| Compound | Space group | System | Functional | Remark | Result |
|---|---|---|---|---|---|
| Fe<sub>4</sub>RbKSe<sub>4</sub> | P4/mmm | superlattice with 1/1 periodicity | PBEsol+DMFT | - | largest long-lived d-shell local moment in the paramagnetic state 2.631 μ_B; largest instantaneous d-electron local moment 2.824 μ_B |
| Ba<sub>4</sub>Zr<sub>3</sub>TiO<sub>12</sub> | I4mm | - | DFT-r2SCAN | - | shortest Ti–O distance 1.92 Å; shortest Zr–O distance 2.06 Å; shortest Ba–O distance 2.91 Å |
| Tb<sub>4</sub>As<sub>2</sub>Se<sub>3</sub> | Cm | - | r2SCAN+rVV10 | - | average volume per atom 27 Å3/atom |
| NaAlSe2 | I4/mcm | - | derived from diffusion Monte Carlo on cohesion (with LDA's fixed nodes) and from the RPA on formation and cohesion (on r2SCAN's orbitals) | - | cohesive-energy deficit in the random-phase approximation (RPA) 0.20 eV atom⁻¹ |
| AgIn<sub>5</sub>Te<sub>8</sub> | F-43m | - | r2SCAN+rVV10 | - | opaque-surface solar absorptance α<sub>sol</sub> 65 %; VLT (10 nm film) 43 %; interband ε<sub>2</sub> averaged over 800–2500 nm 3.1 |
| Ba<sub>3</sub>Ir<sub>2</sub>H<sub>12</sub> | P-3m1 | - | DFT-r2SCAN | - | ε<sub>∞</sub> 3.91; lattice contribution to the static dielectric constant 9.07; RI 1.98; birefringence magnitude 0.019; sub-bandgap reflectance 0.108; electronic polarizability volume 27.1 Å³ per formula unit |
| a-Si<sub>0.9</sub>Nb<sub>0.1</sub>O<sub>2.05</sub>/GaN | - | - | r2SCAN with hybrid band edges | a learned potential made the glass; this method failed a lab check: barrier for electrons | conduction-edge offset (insulator relative to the semiconductor) 3.164 eV |
| Pb(HF)2(AsF6)2 | P-1 | - | DFT-HSE06 | - | calculated VBM–CBM gap 7.3 eV |